{"compound": "2-CH3-substituted Zn-based ZIF with F at ring positions 4 and 5", "method": "PBE perturbation theory with r²SCAN-D4 force constants", "ε(0)": 2.14}